DFT results

## Rb2SnO2 (P212121)
r²SCAN+rVV10 results
net moment per formula unit: 0.00 μB

## Sc2NaCsS4 (R-3m, rhombohedral)
r²SCAN+rVV10 results
net moment per formula unit: 0.00 μB

## ZrPbS2 (P63/mmc, hexagonal)
PBEsol results
net moment per formula unit: 0.00 μB

## rutile MoO2 (P42/mnm)
HSEsol results
net moment per formula unit: 2.00 μB

## ReWSe4 (P-6m2)
LDA results
net moment per formula unit: 0.00 μB

## MoNbHf4Se6Te6 (P1, triclinic)
MS0 results
remark: another spin order may be lower
net moment per formula unit: 1.23 μB

## Sc2TeI4 (C2/m, monoclinic)
r²SCAN+rVV10 results
net moment per formula unit: 0.00 μB

## Ta44YB90 (C2/m, monoclinic)
r2SCAN results
net moment per formula unit: 0.00 μB

## Ba3KN (P63/mmc, hexagonal)
r2SCAN results
net moment per formula unit: 0.00 μB

## Mg3GeSb4B4F34 (R3, rhombohedral)
r²SCAN+rVV10 results
net moment per formula unit: 0.00 μB

## Re2Co2O7 (R-3m, rhombohedral)
PBE+U results
remark: another spin order may be lower
net moment per formula unit: 0.82 μB

## NaCs2As3O9 (P63/m, hexagonal)
r2SCAN results
net moment per formula unit: 0.00 μB

## AuCoMn2Sb2 (P-4m2, tetragonal)
mBEEF results
remark: another spin order may be lower
net moment per formula unit: 8.24 μB

## FeIr3 (Pm-3m)
WC results
remark: not the ground state
net moment per formula unit: 2.88 μB

## Ni2GeO4 (Fd-3m)
r2SCAN results
net moment per formula unit: 0.00 μB

## Fe2O3 (R-3c)
PBE results
remark: other calculations of this phase find no net moment
net moment per formula unit: 2.00 μB

## ZrCa3NaSe5 (P-1, triclinic)
r²SCAN+rVV10 results
remark: the magnetic order is undecided
net moment per formula unit: 0.00 μB

## AsVSe4 (P-6m2, hexagonal)
PBE+D3(BJ) results
remark: another spin order may be lower
net moment per formula unit: 0.93 μB

## W2B2O9 (Cmm2, orthorhombic)
r2SCAN results
net moment per formula unit: 0.00 μB

## MgRuSi (P4/nmm)
r2SCAN results
net moment per formula unit: 0.00 μB

## spinel VMg2O4
r2SCAN results
remark: other calculations of this phase find no net moment
net moment per formula unit: 1.00 μB

## CoAuF6 (P-1, triclinic)
HSE12 results
remark: other calculations of this phase find no net moment
net moment per formula unit: 4.0 μB

## Bi2MgTiO6 (R3)
r²SCAN+rVV10 results
net moment per formula unit: 0.00 μB

## WCoGdNaO6 (P21, monoclinic)
HSE06 results
net moment per formula unit: 0.00 μB

## alpha-AlAsO4
r2SCAN results
net moment per formula unit: 0.00 μB

## AcCrO3 (Pm-3m, cubic)
r²SCAN+U results
net moment per formula unit: 0.00 μB

## AgCoHf2F11 (C2/m)
PBE+U results
remark: another spin order may be lower
net moment per formula unit: 3.0 μB

## FeB (Cmcm, orthorhombic)
HISS results
net moment per formula unit: 2.94 μB

## AlFe5 (C2/m, monoclinic)
r2SCAN results
net moment per formula unit: 12.37 μB

## Sn2Ti6P (P-62m, hexagonal)
r2SCAN results
net moment per formula unit: 0.00 μB

## NbCuS3 (Pnma, orthorhombic)
r2SCAN results
net moment per formula unit: 0.00 μB

## CuHo2O4 (Cmce, orthorhombic)
r2SCAN results
remark: 4f moments left out
net moment per formula unit: 0.00 μB